compound  space group  system  functional  remark  result
InCuSeS  I212121, No. 24  for T = 300 K  r2SCAN  -  lattice thermal conductivity 6.3 W/(m K); isotopically pure lattice thermal conductivity 6.3 W/(m K); lattice thermal conductivity in 100 nm grains 2.5 W/(m K); lattice thermal diffusivity 3.7 mm²/s; isochoric heat capacity 1.70 MJ/(m³ K); heat capacity weighted anharmonic linewidth percent of frequency 2.9
ZnSnAs2  P-4m2  -  r2SCAN+SOC  The undoped crystal's own electrons and holes change the coefficient by 10 μV/K or more up to 10¹⁸ per cm³ at 300 K, up to 10¹⁹ at 600 K and up to 10²⁰ at 900 K, and the second set's often at heavier doping and lower temperature too. Those values, of which some even have their sign reversed, hang on the gap, and on giving electrons and holes the same relaxation time. r2SCAN usually makes a gap too narrow. HSE06 gives these bands a gap of 0.42 eV  undoped conductivity over relaxation time (a, 300 K) 0.11 ×10¹⁸ per Ω m s; undoped conductivity over relaxation time (a, 600 K) 0.74 ×10¹⁸ per Ω m s; undoped conductivity over relaxation time (a, 900 K) 2.3 ×10¹⁸ per Ω m s; undoped conductivity over relaxation time (c, 300 K) 0.056 ×10¹⁸ per Ω m s; undoped conductivity over relaxation time (c, 600 K) 0.48 ×10¹⁸ per Ω m s; undoped conductivity over relaxation time (c, 900 K) 1.6 ×10¹⁸ per Ω m s
InZnAgTe3  Cm, No. 8  promethium atom occupying a silver lattice site  r2SCAN+rVV10 with HSE06 band edges  further charges may be stable  zero phonon line (hole capture at charge 0) 0.62 eV; relaxation energy (hole capture at charge 0) 0.48 eV; mean phonon energy (hole capture at charge 0) 10 meV; lower bound on the Huang Rhys factor (hole capture at charge 0) 50.2; classical barrier to nonradiative capture (hole capture at charge 0) 0.01 eV
Fe3(HPO4)4·4H2O  P21/c, No. 14  -  r2SCAN+U  -  energy above hull 5 meV/atom; density 2.82 g/cm³
LaScB12  P4/mmm  -  r2SCAN  -  elastic constant (C11) 478 GPa; elastic constant (C12) 24.2 GPa; elastic constant (C13) 23.3 GPa; elastic constant (C33) 477 GPa; elastic constant (C44) 30.6 GPa; elastic constant (C66) 50.6 GPa
PdP2O6  Pmna, No. 53  neutral phosphorus vacancy, in the phosphorus-rich limit  r2SCAN  -  formation energy 10.91 eV
Hf5Al3N(10-10)/ZnAl2S4(110) interface  -  -  r2SCAN+rVV10  -  shortest distance across 2.26 Å; interface dipole -0.33 eV
ordered Mg0.2Cd0.8S  R3m, No. 160  -  r2SCAN+rVV10 and r2SCAN  signs depend on the cell's orientation  piezoelectric strain coefficient (d15) 6.8 pC/N; piezoelectric strain coefficient (d22) 5.7 pC/N; piezoelectric strain coefficient (d31) 3.8 pC/N; piezoelectric strain coefficient (d33) -7.7 pC/N
Ti8C3N3S2  P-3m1, No. 164  -  r2SCAN  -  width of hyperbolic range 0.00 eV; mean interband ε2 from 800 to 2500 nm 46
GaNi9V2  P4/mmm, No. 123  -  r2SCAN  -  formation energy -0.24 eV/atom
rh-In2O3  -  self-localized electron  r2SCAN  no self-trapped carrier was found  trapping energy 0.00 eV
GaFeF6  R-3, No. 148  for T = 600 K  r2SCAN+U  -  median free path (heat carriers) 7.7 nm; median speed (heat carriers) 3.2 km/s; median lifetime (heat carriers) 2.3 ps
ordered InSb0.25As0.75  P-43m, No. 215  -  r2SCAN+rVV10  -  nearest neighbours (In–As) 2.65 Å; nearest neighbours (In–Sb) 2.77 Å
AgLu3O6  P-1, No. 2  -  r2SCAN shifted to the HSE06 gap  -  refractive index at 589 nm (at 34° from a) 2.05; refractive index at 589 nm (at 25° from c) 2.69; refractive index at 589 nm (at 17° from b) 2.76
La3GaO  P4/mmm  -  r2SCAN  -  electrons per atom (filled shells, La 5d) 2.1; band centre from the Fermi level (filled shells, La 5d) -1.72 eV; electrons per atom (filled shells, La 4f) 0.2; band centre from the Fermi level (filled shells, La 4f) -1.55 eV; electrons per atom (filled shells, Ga 4s) 1.2; band centre from the Fermi level (filled shells, Ga 4s) -6.02 eV
Ga2Mg4Ca  P42/mnm, No. 136  -  r2SCAN  -  resistivity times mean free path along worst axis 23.6 ×10⁻¹⁶ Ω m²
PbGaSbO6  P42nm  temperature: 300, bands: hse06, carriers: electrons, doping: 19  strained cells' stresses (r2SCAN)  -  longitudinal modulus, as AMSET was given it 302 GPa
Al7Ag5Y  Imm2, No. 44  -  r2SCAN  -  states at the Fermi level per eV per atom of its element (Y 4d) 0.65; states at the Fermi level per eV per atom of its element (Ag 4d) 0.046; states at the Fermi level per eV per atom of its element (Al 3p) 0.21
Sr6Bi2PN  P21/c  -  r2SCAN+rVV10  -  elastic constant (C46) 1.8 GPa
In5PdY3  P-62m, No. 189  uniaxial strain ε = +1.5% along [1-100]  r2SCAN  -  volume 24.2 Å³/atom
MnZnP2O7  P21/c, No. 14  for T = 600 K  r2SCAN+U  -  lattice thermal conductivity 1.9 W/(m K); isotopically pure lattice thermal conductivity 1.9 W/(m K); lattice thermal conductivity in 100 nm grains 1.7 W/(m K); lattice thermal diffusivity 0.59 mm²/s; isochoric heat capacity 3.15 MJ/(m³ K); heat capacity weighted anharmonic linewidth percent of frequency 5.8
Aurivillius-phase Nb2Bi2SrO9  Cmc21, No. 36  -  r2SCAN  -  shear modulus 55 GPa; Young's modulus 131 GPa
BiSbSe3  R3m, No. 160  -  HSE06+D3  -  magnetic moment 0.00 μB/atom
boron lithium aluminum oxide glass (B0.57Li0.35Al0.08O1.15)  -  -  r2SCAN+rVV10  a learned potential made the glass  density 2.127 g/cm³; Young's modulus 56.7 GPa; mean coordination of the cations 3.56; mean bond length 1.673 Å; formation energy -2.57 eV/atom